| crystal | symmetry | system | functional | remark | result |
|---|---|---|---|---|---|
| C14H8ClCuN5O4 | Cc | - | r²SCAN+rVV10 | - | C46 -3.3 GPa |
| triclinic C₁₈H₁₀Cl₂O₂S₂ | P-1 | - | r²SCAN+rVV10 | - | abs(CQ) for S 31.2 MHz; highest nuclear quadrupole resonance frequency of sulfur 17.8 MHz; EFG tensor eigenvalue Vzz for Cl 34.2 ×10²¹ V/m²; EFG asymmetry (Cl) 0.14; abs(CQ) for Cl 67.6 MHz; highest nuclear quadrupole resonance frequency of chlorine 33.9 MHz |
| Ca3Pd6Bi5 | Immm | (001) surface | r2SCAN | - | γ_surf 0.65 J/m2 |
| HfOS | P213 | Hf vacancy | r²SCAN with HSE06 band edges | further charges may be stable | emission FWHM at 300 K for electron capture in charge state -3 0.46 eV |
| ScSb3Se6 | P21/c | - | r²SCAN+rVV10 | - | formation energy -0.69 eV per atom |
| rhombohedral Sn₄Cu₂Bi | R-3m | - | PBEsol | - | lowest zone-center optical phonon frequency (negative if imaginary) 46.29 cm⁻¹ |
| monoclinic HfCoKSe₃ | P2₁/m | - | r2SCAN | - | energy above hull (E_hull) 0.0 meV/atom; cohesive energy Ec 4.50 eV per atom; mass density 5.73 g cm⁻³; formation energy with SOC -1.243 eV per atom |
| orthorhombic MnNa₃H₇ | Fmm2 | - | HSE06 | - | magnitude of the largest Mn magnetic moment within atomic spheres 0.87 μ_B |
| trigonal Mo₃TiC₂Sn₂ | P3m1 | keeping the Nb₃TiC₂Sn₂ lattice | r2SCAN | - | mean density of states in a window of roughly ±0.2 eV centred on EF 0.561 states/eV per atom |
| hexagonal VS (vanadium monosulfide) | P6₃/mmc | - | r2SCAN | - | average Bader volume of V 10.5 Å3; average Bader volume of S 20.8 Å3 |
| monoclinic Co₃PdSiGe₃ | Cm | -2.4% biaxial strain parallel to (100), zero out-of-plane strain | r²SCAN+rVV10 | - | theoretical band gap Eg 0.00 eV |
| Sc7GaS5 | Cmcm | - | r2SCAN | - | bulk resistivity times mean free path along the axis where the product is largest 33.4 ×10⁻¹⁶ Ω m² |
| YInSc2Te2 | P4mm | - | AM05 | - | theoretical band gap Eg 0.00 eV |
| monoclinic ordered CuInTe₁.₅S₀.₅ | C2 | mobile holes (h⁺) | HSE06 with spin–orbit coupling | - | S at carrier concentration 1e+18 cm⁻³ and T = 900 K 575 uV/K; S at carrier concentration 1e+19 cm⁻³ and T = 900 K 428 uV/K; S at carrier concentration 1e+20 cm⁻³ and T = 900 K 244 uV/K; S at carrier concentration 1e+21 cm⁻³ and T = 900 K 106 uV/K |
| cubic Mg₂Gd(111) slab | Fd-3m | outermost layer 3 Mg, subsurface Gd | r2SCAN | - | vacuum work function 3.73 eV |
| monoclinic MnMgGe₂O₆ | C2/c | - | r²SCAN+U | - | Mg root mean square displacement (1D RMSD) at 298 K 0.080 Å; Mn root mean square displacement (1D RMSD) at 298 K 0.077 Å; Ge root mean square displacement (1D RMSD) at 298 K 0.064 Å; O root mean square displacement (1D RMSD) at 298 K 0.080 Å |